DFT results

* Si4GeC3 (P-43m): LDA cell volume V (8 atoms) 99.76 Å³
* BaCu2SnSe4 (Ama2): PBE cell volume V (Z = 4) 878.1 Å³
* LaCo3B (Imma): r²SCAN volume of the unit cell 294.0 Å³, number of atoms in the cell 20
* AlSbTeZn (Pmn21): r²SCAN cell volume 232.2 Å³, number of formula units Z 2
* GdRuAu2Cu8 (P63/mmc): PBE+U unit-cell volume 353.8 Å³, number of formula units Z 2
* Al2KNaSi2 (P4mm): LDA unit-cell volume 131.3 Å³, number of formula units Z 1
* chalcopyrite As2MgSn: r²SCAN volume of the unit cell 442.5 Å³, number of formula units Z 4
* Li2InBiCl6 (R-3): PBEsol unit cell volume (hexagonal axes) 837.7 Å³, number of formula units Z 3, volume per atom 27.92 Å³
* Ga2OSc6 (Fm-3m): WC volume of the conventional unit cell 649.0 Å³, number of formula units Z 4
* GaPdRuZr (I-4m2): TM unit cell volume 125.2 Å³, number of atoms in the cell 8
* BeCu2S4Si (Ama2): HSE06 unit cell volume (Z = 4) 540.9 Å³, volume per atom 16.90 Å³
* CaMg2Au3 (P4/mmm): PBEsol cell volume V 114.5 Å³, number of atoms in the cell 6, volume per atom 19.08 Å³
* AlPSiS (P3m1): r²SCAN+rVV10 unit-cell volume (Z = 1) 85.55 Å³
* P3Zn (R-3m): PBE unit-cell volume (hexagonal axes) 416.3 Å³, number of atoms in the cell 24
* LaMg2O6Ta (C2/m): PBEsol unit cell volume 267.2 Å³, number of atoms in the cell 20, volume per atom 13.36 Å³
* BiPTeZn (R-3m): rev-vdW-DF2 cell volume (hexagonal axes) 626.9 Å³, number of atoms in the cell 24
* GdLu7O12 (I212121): r²SCAN volume of the conventional unit cell 1130 Å³, number of atoms in the cell 80
* Cu11Sr (I41/amd): r²SCAN conventional cell volume (48 atoms) 655.7 Å³
* α-Cl3Gd2N: PBE+U cell volume 553.9 Å³, number of atoms in the cell 24
* Ir4MgY (F-43m): N12-SX unit-cell volume (Z = 4) 413.9 Å³
* CdCl2-type manganese dichloride: r²SCAN+D4 unit cell volume (hexagonal axes, 9 atoms) 205.2 Å³
* zirconium germanate (ZrGeO4) (Cmmm): rigid-ion Morse (force field) unit cell volume 132.7 Å³, number of atoms in the cell 12
* As3In5P2 (I-4m2): HISS cell volume V 535.3 Å³, number of atoms in the cell 20
* CoSiW (Pnma): PBE volume of the unit cell (12 atoms) 152.3 Å³, volume per atom 12.69 Å³